Computed values

[r2SCAN+rVV10] PdPt2Bi4 (C2/m, No. 12): energy above the convex hull = 16 meV atom⁻¹, energy of cohesion = 4.11 eV atom⁻¹, density of states at the Fermi level = 0.47 per eV per atom, bare Sommerfeld coefficient = 7.77 mJ/(mol K²), ρ_calc = 12.91 g/cm3, formation enthalpy with spin-orbit coupling = -0.191 eV atom⁻¹
[DFT-r2SCAN] thorium digermanide (ThGe2) (Cmcm, No. 63): energy above the convex hull = 23 meV atom⁻¹, energy of cohesion = 5.22 eV atom⁻¹, density of states at the Fermi level = 0.33 per eV per atom, bare Sommerfeld coefficient = 2.34 mJ/(mol K²), ρ_calc = 8.86 g/cm3, formation enthalpy with spin-orbit coupling = -0.654 eV atom⁻¹; vs measured: density = 8.64 g/cm³ (ZrSi2 type, pycnometry)
[r2SCAN+rVV10] Rb3Ce3TiS8 (R-3m): energy above the convex hull = 67 meV atom⁻¹, energy of cohesion = 4.96 eV atom⁻¹, density of states at the Fermi level = 0.65 per eV per atom, bare Sommerfeld coefficient = 22.9 mJ/(mol K²), ρ_calc = 3.69 g/cm3
[DFT-r2SCAN] CsBeAsO4 (Pna2_1, No. 33): Cv (T = 50 K) = 32.9 J/(mol K), Cv (T = 100 K) = 60.9 J/(mol K), Cv (T = 200 K) = 98.7 J/(mol K), Cv (T = 298 K) = 123.2 J/(mol K), Cv (T = 600 K) = 156.1 J/(mol K), Cv (T = 1000 K) = 167.3 J/(mol K)
[DFT-r2SCAN] Cu2Ti3O8 (C2/m): Cv (T = 50 K) = 32 J/(mol K), Cv (T = 100 K) = 91 J/(mol K), Cv (T = 200 K) = 190 J/(mol K), Cv (T = 298 K) = 246 J/(mol K), Cv (T = 600 K) = 300 J/(mol K), Cv (T = 1000 K) = 315 J/(mol K)
[DFT-r2SCAN] MnRh3Ga2 (P-3m1, No. 164): energy above the convex hull = 0.0 meV atom⁻¹, energy of cohesion = 4.93 eV atom⁻¹, density of states at the Fermi level = 0.21 per eV per atom, bare Sommerfeld coefficient = 2.94 mJ/(mol K²), ρ_calc = 10.21 g/cm3
[PBEsol+DMFT] Fe5Si7 (I4mm): Sommerfeld coefficient γ = 51.25 mJ/(mol K²)
[r2SCAN, harmonic, at constant volume] AlB3C3 (P6_322, No. 182): r²SCAN-calculated harmonic lattice heat capacity C_v at 298 K = 83.3 J/(mol K)
[DFT-r2SCAN] YCoB2 (Pnma): phonon contribution to the entropy (T = 50 K) = 2.8 J/(mol K), phonon contribution to the entropy (T = 100 K) = 15.6 J/(mol K), phonon contribution to the entropy (T = 200 K) = 46.0 J/(mol K), phonon contribution to the entropy (T = 298 K) = 72.8 J/(mol K), phonon contribution to the entropy (T = 600 K) = 131.2 J/(mol K), phonon contribution to the entropy (T = 1000 K) = 179.2 J/(mol K)
[DFT-r2SCAN] Y8As3NSe4 (R-3m, No. 166): energy above the convex hull = 73 meV atom⁻¹, energy of cohesion = 5.44 eV atom⁻¹, density of states at the Fermi level = 0.34 per eV per atom, bare Sommerfeld coefficient = 12.8 mJ/(mol K²), ρ_calc = 5.69 g/cm3
[DFT-r2SCAN] YPd7P2 (I4/mmm, No. 139): energy above the convex hull = 63 meV atom⁻¹, energy of cohesion = 4.65 eV atom⁻¹, density of states at the Fermi level = 0.44 per eV per atom, bare Sommerfeld coefficient = 10.4 mJ/(mol K²), ρ_calc = 9.30 g/cm3
[DFT-r2SCAN] Li4PdSn (Cmcm): energy above the convex hull = 3 meV atom⁻¹, energy of cohesion = 2.72 eV atom⁻¹, density of states at the Fermi level = 0.25 per eV per atom, bare Sommerfeld coefficient = 3.60 mJ/(mol K²), ρ_calc = 4.41 g/cm3, formation enthalpy with spin-orbit coupling = -0.446 eV atom⁻¹
[PBEsol+DMFT] La3Ni2S6 (I4/mmm, No. 139), biaxially strained by +2.4% in the (001) plane: Sommerfeld coefficient γ = 52.02 mJ/(mol K²)
[DFT-r2SCAN] TaRuRh2 (P4/mmm, No. 123): energy above the convex hull = 19 meV atom⁻¹, energy of cohesion = 6.79 eV atom⁻¹, density of states at the Fermi level = 0.75 per eV per atom, bare Sommerfeld coefficient = 7.08 mJ/(mol K²), ρ_calc = 14.03 g/cm3, formation enthalpy with spin-orbit coupling = -0.503 eV atom⁻¹
[PBEsol+DMFT] Ba2NiPtSe6 (P-3m1, No. 164): Sommerfeld coefficient γ = 7.06 mJ/(mol K²)
[DFT-r2SCAN] YScMg14 (P4/mmm): energy above the convex hull = 16 meV atom⁻¹, energy of cohesion = 2.02 eV atom⁻¹, density of states at the Fermi level = 0.53 per eV per atom, bare Sommerfeld coefficient = 20.0 mJ/(mol K²), ρ_calc = 2.12 g/cm3